When RuN2 (Pnnm) is calculated with r2SCAN, the volume is 9.0 Å³ per atom.